First-principles data

CsCl-type PtAl by r2SCAN -> unit-cell volume 28.81 Å³, number of formula units Z 1
rhombohedral Sr2SeTe [R-3m] by PBEsol -> cell volume V (hexagonal axes) 394.7 Å³, number of formula units Z 3, volume per atom 32.89 Å³
cubic SnSc3C [Pm-3m] by r2SCAN -> conventional cell volume (5 atoms) 92.50 Å³
monoclinic CuUSb2 [P2_1/m] by r²SCAN+rVV10 -> unit cell volume (Z = 2) 183.7 Å³, volume per atom 22.96 Å³
Laves phase Bi2Cs by LAK -> volume of the unit cell 1007 Å³, number of atoms in the cell 24, volume per atom 41.94 Å³
rhombohedral Ti3La4O12 [R-3] by PBEsol -> unit cell volume (hexagonal axes, Z = 3) 687.4 Å³, volume per atom 12.06 Å³
IrCo4Ni3 [C2/m] by r2SCAN -> volume of the unit cell 180.3 Å³, number of atoms in the cell 16, volume per atom 11.27 Å³
monoclinic Ta2ScLuSe8 [Cm] by PET-MAD-S 1.6 (machine-learned potential) -> cell volume V (24 atoms) 651.7 Å³
cubic TaAlCa2O6 [Fm-3m] by SevenNet-0+D3(BJ) (machine-learned potential) -> volume of the unit cell (40 atoms) 454.9 Å³
WMo5C6 [P-6m2] by SevenNet-l3i5 (machine-learned potential) -> volume of the unit cell 126.2 Å³, number of atoms in the cell 12
cubic GaYO3 [Pm-3m] by PBEsol -> unit cell volume 54.49 Å³, number of formula units Z 1
tetragonal Sr2SeH2 [I4/mmm] by BEEF-vdW -> cell volume V 210.3 Å³, number of atoms in the cell 10, volume per atom 21.03 Å³
Sc8AlGaN10 [R-3m] by PET-OMAD-S (machine-learned potential) -> unit cell volume (hexagonal axes, 60 atoms) 640.2 Å³
wurtzite SiGe [P63mc] by r2SCAN -> cell volume V 85.11 Å³, number of formula units Z 2, volume per atom 21.28 Å³
In2GaPBi2 [I-4m2] by revTPSS -> volume of the unit cell 382.1 Å³, number of atoms in the cell 12, volume per atom 31.84 Å³
tetragonal MgBeSi2P4 [I-4] by HSE06 -> volume of the conventional unit cell 297.8 Å³, number of atoms in the cell 16